Computed values

With r2SCAN+U, we obtain for Sr₂NiTeO₆ in #14 (at a temperature of 300 K) a 50% thermal conductivity accumulation frequency at 100 nm grain size of 71 cm⁻¹ and a 90% thermal conductivity accumulation frequency at 100 nm grain size of 265 cm⁻¹.

Calculations on CuInAl4Se8 in C2 (at 600 K) with r²SCAN yield a 50% thermal conductivity accumulation frequency at 100 nm grain size of 40 cm⁻¹ and a 90% thermal conductivity accumulation frequency at 100 nm grain size of 67 cm⁻¹.

With r2SCAN+rVV10, we obtain for PtGeO₄ in #12 (at a temperature of 600 K) a 50% thermal conductivity accumulation frequency at 100 nm grain size of 106 cm⁻¹ and a 90% thermal conductivity accumulation frequency at 100 nm grain size of 243 cm⁻¹.

Calculations on Ba₃Sc₂O₆ in #139 (at a temperature of 600 K) with r²SCAN yield a 50% thermal conductivity accumulation frequency at 100 nm grain size of 75 cm⁻¹ and a 90% thermal conductivity accumulation frequency at 100 nm grain size of 349 cm⁻¹.

Calculations on Ca₂MnZrO₆ in #14 (at a temperature of 600 K) with r2SCAN+U yield a 50% thermal conductivity accumulation frequency at 100 nm grain size of 97 cm⁻¹ and a 90% thermal conductivity accumulation frequency at 100 nm grain size of 350 cm⁻¹.

Calculations on CuInO(PO₄) in #62 (at a temperature of 600 K) with r²SCAN yield a 90% thermal conductivity accumulation frequency at 100 nm grain size of 246 cm⁻¹.

Calculations on Ca₂TeF₂ in #139 (at a temperature of 600 K) with r²SCAN yield a 50% thermal conductivity accumulation frequency at 100 nm grain size of 82 cm⁻¹ and a 90% thermal conductivity accumulation frequency at 100 nm grain size of 277 cm⁻¹.

Calculations on α-Zr₅Si₄ (at a temperature of 600 K) with r²SCAN yield a 50% thermal conductivity accumulation frequency at 100 nm grain size of 72 cm⁻¹ and a 90% thermal conductivity accumulation frequency at 100 nm grain size of 113 cm⁻¹.

Calculations on zircon-type ytterbium orthovanadate (at a temperature of 600 K) with r²SCAN yield a 50% thermal conductivity accumulation frequency at 100 nm grain size of 71 cm⁻¹ and a 90% thermal conductivity accumulation frequency at 100 nm grain size of 340 cm⁻¹.

With r²SCAN, we obtain for NaPr₂OsO₆ in #14 (at a temperature of 300 K) a 50% thermal conductivity accumulation frequency at 100 nm grain size of 58 cm⁻¹ and a 90% thermal conductivity accumulation frequency at 100 nm grain size of 151 cm⁻¹.

With r2SCAN+rVV10, we obtain for Ba₅Sb₄ in #64 (at a temperature of 300 K) a 50% thermal conductivity accumulation frequency at 100 nm grain size of 34 cm⁻¹ and a 90% thermal conductivity accumulation frequency at 100 nm grain size of 84 cm⁻¹.

With r²SCAN, we obtain for La₂NHTe in #119 (at a temperature of 300 K) a 50% thermal conductivity accumulation frequency at 100 nm grain size of 69 cm⁻¹ and a 90% thermal conductivity accumulation frequency at 100 nm grain size of 132 cm⁻¹.

With r²SCAN, we obtain for SmTaO4 in P2/c (at 300 K) a 50% thermal conductivity accumulation frequency at 100 nm grain size of 85 cm⁻¹ and a 90% thermal conductivity accumulation frequency at 100 nm grain size of 348 cm⁻¹.

Calculations on CuNb(PO₄)₂ in #11 (at a temperature of 600 K) with r²SCAN yield a 50% thermal conductivity accumulation frequency at 100 nm grain size of 57 cm⁻¹ and a 90% thermal conductivity accumulation frequency at 100 nm grain size of 257 cm⁻¹.

Calculations on InHfTaO₆ in #163 (at a temperature of 300 K) with r²SCAN yield a 50% thermal conductivity accumulation frequency at 100 nm grain size of 87 cm⁻¹ and a 90% thermal conductivity accumulation frequency at 100 nm grain size of 263 cm⁻¹.

With r²SCAN, we obtain for Mg2MnN2 in C2/m (at 300 K) a 50% thermal conductivity accumulation frequency at 100 nm grain size of 122 cm⁻¹ and a 90% thermal conductivity accumulation frequency at 100 nm grain size of 314 cm⁻¹.